Computed values

Pd4CuAl (space group Cmmm, #65)
functional: r2SCAN
interband contribution to ε2 at 3 eV: 9.7
interband contribution to ε2 at 5 eV: 5.2

Tm2ReC2 (space group Pnma, #62)
functional: r2SCAN
interband contribution to ε2 at 3 eV: 12
interband contribution to ε2 at 5 eV: 6.6

MgZrTi (space group P4/nmm, #129)
functional: r2SCAN
interband contribution to ε2 at 3 eV: 14
interband contribution to ε2 at 5 eV: 4.2

LaIr2Si2N (space group I4/mmm, #139)
functional: r2SCAN
interband contribution to ε2 at 0.5 eV: 6.0
interband contribution to ε2 at 0.75 eV: 2.4
interband contribution to ε2 at 1 eV: 2.0
interband contribution to ε2 at 1.25 eV: 3.3
interband contribution to ε2 at 1.5 eV: 4.3
interband contribution to ε2 at 2 eV: 8.4

NbFeRu2 (space group Fm-3m)
functional: r2SCAN
interband contribution to ε2 at 0.5 eV: 40
interband contribution to ε2 at 0.75 eV: 39
interband contribution to ε2 at 1 eV: 31
interband contribution to ε2 at 1.25 eV: 35
interband contribution to ε2 at 1.5 eV: 45
interband contribution to ε2 at 2 eV: 23

MgHfRhZn (space group F-43m, #216)
functional: r2SCAN
interband contribution to ε2 at 0.5 eV: 38
interband contribution to ε2 at 0.75 eV: 40
interband contribution to ε2 at 1 eV: 36
interband contribution to ε2 at 1.25 eV: 23
interband contribution to ε2 at 1.5 eV: 14
interband contribution to ε2 at 2 eV: 6.8

Mg3In4Sn (space group C2/m, #12)
functional: r2SCAN
interband contribution to ε2 at 0.5 eV: 154
interband contribution to ε2 at 0.75 eV: 86
interband contribution to ε2 at 1 eV: 51
interband contribution to ε2 at 1.25 eV: 46
interband contribution to ε2 at 1.5 eV: 40
interband contribution to ε2 at 2 eV: 20

Nb4Ru (space group C2/m, #12)
functional: r2SCAN
interband contribution to ε2 at 3 eV: 18
interband contribution to ε2 at 5 eV: 16